optPBE-vdW run on Zr6In2N (space group No. 225), (111) facet, 10.3 Å slab finished: workfunction = 4.2 eV
r2SCAN+rVV10 run on Li3P(0001) (P63/mmc)/Al2O3(0001) (R-3c) junction finished: work of separation (WoS) = 1.74 J m-2, closest atomic contact across the interface = 1.86 angstrom, interfacial dipole energy = -1.17 eV
DFT (r2SCAN) run on CoMn4O8 (space group C2/m) finished: saturation magnetisation μ_0M_s = 0.25 T, spin polarisation P(EF) = 100 %
hybrid DFT (HSE06) run on FePt2Ni (space group No. 123), biaxial ε∥ = +1.5%, (001) plane finished: computed bandgap energy = 0.0 eV
r2SCAN+U run on Ca3MgMnO6 (space group R-3c) finished: Mn 3d electron count per atom (filled states) = 4.8, Mn 3d-band center vs. VBM (occupied states) = -3.46 eV, O 2p electron count per atom (filled states) = 5.3, O 2p-band center vs. VBM (occupied states) = -1.86 eV
r2SCAN+U run on NaSrCeF6 (space group No. 143) finished: average net Bader charge per Na atom = 0.91 e, average net Bader charge per Sr atom = 1.72 e, average net Bader charge per Ce atom = 2.35 e, average net Bader charge per F atom = -0.83 e
r2SCAN+rVV10 run on Cu3Sc4Te8 (space group Imm2) finished: density of states at the Fermi level = 0.24 per eV per atom
r2SCAN+U run on SrV6O11 (space group No. 9) finished: V–O nearest-neighbor distance = 1.75 angstrom, Sr–O nearest-neighbor distance = 2.69 angstrom
rVV10 run on Mg3Hf2ZrO9 (space group No. 65) (remark: doubtful: it includes the strain energy of another functional's geometry) finished: formation energy from the elements = -2.9 eV per atom
DFT (r2SCAN) run on CuGa4MnSe8 (space group R3m), +3% biaxial strain in the (0001) plane finished: V/N = 22 Å^3/atom
GFN1-xTB (tight binding) run on Ti4SiC5 (space group No. 160) (remark: doubtful: it relaxed to a cell whose proportions differ from the given one's by over 8%) finished: elastic stiffness constant C11 = 249.9 GPa, elastic stiffness constant C12 = 165.5 GPa, elastic stiffness constant C13 = 107.6 GPa, elastic stiffness constant C33 = 275.7 GPa, elastic stiffness constant C44 = -100.2 GPa
r2SCAN+U run on NbVO4 (space group No. 14) finished: modulus of elasticity in shear = 102 GPa, modulus of elasticity in tension = 264 GPa, Poisson's coefficient ν = 0.30, volumetric mass density = 5.31 g/cm^3, bulk modulus B = 219 GPa, universal elastic anisotropy index = 0.23
DFT (r2SCAN) run on ZnTiNb2O8 (space group No. 15) finished: modulus of elasticity in shear = 71 GPa, modulus of elasticity in tension = 188 GPa
r2SCAN+rVV10 run on C12H18N4Se2 (space group No. 15) finished: electric field gradient (EFG) Vzz at selenium nuclei = 55.6 ×10²¹ V/m², η of the EFG at Se = 0.33
DD-r2SCANH with spin-orbit coupling run on Mg2CdZn2S5 (space group No. 119) finished: computed bandgap energy = 4.1 eV
r2SCAN+rVV10 run on PdSb2(111) (Pa-3)/Cu(111) (Fm-3m) junction, coincidence cell 3 finished: closest atomic contact across the interface = 2.38 angstrom, ΔΦ (PdSb2 relative to Cu) = -0.399 eV
r2SCAN+U run on SrCuW2O8 (space group No. 2) finished: electric field gradient (EFG) Vzz at strontium nuclei = 7.79 ×10²¹ V/m², η of the EFG at Sr = 0.62, abs(CQ) for Sr = 57.4 MHz, highest nuclear quadrupole resonance frequency of strontium = 9.27 MHz, electric field gradient (EFG) Vzz at copper nuclei = -13.2 ×10²¹ V/m², η of the EFG at Cu = 0.13
DFT (PBEsol) run on UFe2Si2 (space group No. 139), (100) facet, 3.9 Å slab finished: mean nearest-neighbor separation = 2.143 angstrom, slab thickness d between the centres of the outermost atoms = 3.091 angstrom, minimum nearest-neighbour distance = 2.064 angstrom
DFT (r2SCAN) run on delta-SrSiO3 finished: largest ωLO among the polar modes = 1085 cm^-1
DFT (r2SCAN) run on Ba3Pd4Ga4 (space group I-43m) finished: density of states at the Fermi level = 0.57 per eV per atom
HISS+SOC run on Cu2VTeS3 (space group No. 8) finished: computed bandgap energy = 0.0 eV
DFT (r2SCAN) run on DyAs (space group Fm-3m) finished: absorptive part of the interband relative permittivity at 0.5 eV = 1.5, absorptive part of the interband relative permittivity at 0.75 eV = 1.2, absorptive part of the interband relative permittivity at 1 eV = 8.3, absorptive part of the interband relative permittivity at 1.25 eV = 11, absorptive part of the interband relative permittivity at 1.5 eV = 13, absorptive part of the interband relative permittivity at 2 eV = 10
hybrid DFT (HSE06) run on GaAl6BN8 (space group No. 156) finished: volumetric mass density = 3.690 g/cm^3, mean nearest-neighbor separation = 1.826 angstrom, lattice parameter a = 3.060 angstrom, cell parameter along the c axis = 19.68 angstrom, mean distance between the gallium site and the 4 closest atoms = 1.914 angstrom
DFT (r2SCAN) run on Ti2GeC MAX phase (space group No. 194), (10-11) facet finished: E_surf = 2.1 J m-2
B3PW91 run on In4PAs3 (space group Amm2) finished: computed direct band gap = 0.780 eV
r2SCAN with spin–orbit coupling run on Mg2Cd2Te3Se (space group No. 5), electrons in the conduction band finished: Seebeck coefficient (1e+18 cm⁻³ doping, 900 K) = -414 uV/K, Seebeck coefficient (1e+19 cm⁻³ doping, 900 K) = -224 uV/K, Seebeck coefficient (1e+20 cm⁻³ doping, 900 K) = -83 uV/K
DFT (r2SCAN) run on MoBe12 (space group No. 139), (110) facet, terminated by a half-occupied layer of Be over 2 Be and 2 Be finished: shift of the outer Be atoms toward the vacuum, relative to the slab midplane = -0.08 angstrom
DFT (r2SCAN) run on SrPd2Ge2 (space group No. 139) finished: abs(CQ) for Ge = 30.3 MHz, highest nuclear quadrupole resonance frequency of germanium = 5.06 MHz
r2SCAN with spin–orbit coupling run on BaAl4O7 (space group C2/c), holes finished: Seebeck coefficient (1e+18 cm⁻³ doping, 300 K) = 683 uV/K, Seebeck coefficient (1e+19 cm⁻³ doping, 300 K) = 484 uV/K, Seebeck coefficient (1e+20 cm⁻³ doping, 300 K) = 284 uV/K, Seebeck coefficient (1e+21 cm⁻³ doping, 300 K) = 67 uV/K
DFT (r2SCAN) run on Ta2TeSe2 (space group No. 11) finished: unscreened plasma frequency = 1.60 eV, Fermi velocity vF (rms) = 2.37 ×10⁵ m/s, product of electrical resistivity ρ and carrier mean free path λ = 51.3 ×10⁻¹⁶ Ω m², lowest Drude plasma frequency = 1.04 eV, maximum plasma energy ħω_p = 2.26 eV, ρ0λ along the best axis = 28.7 ×10⁻¹⁶ Ω m²
DFT (r2SCAN) run on YPdPt4Al2 (space group No. 139) finished: average QTAIM atomic volume of Y = 12.9 Å^3, average QTAIM atomic volume of Pd = 17.9 Å^3, average QTAIM atomic volume of Pt = 21.6 Å^3, average QTAIM atomic volume of Al = 4.4 Å^3
r2SCAN+rVV10 with HSE06 band edges run on FeCo(110) (Pm-3m) on a SrH2(100) (Pnma) substrate (remark: this method failed a lab check: a barrier's change between two metals on one substrate) finished: n-type Schottky barrier height = 1.20 eV, p-type Schottky barrier height = 3.01 eV